Calculated properties

According to DFT-r2SCAN, RuCu2Al7 (P4/mnc) has a unit cell volume (40 atoms) of 603.2 Å³.
According to DFT-r2SCAN, Y$_{2}$GeMoO$_{8}$ (I$\bar{4}$, #82) has a conventional cell volume of 286.3 Å³ and a number of atoms in the cell of 24.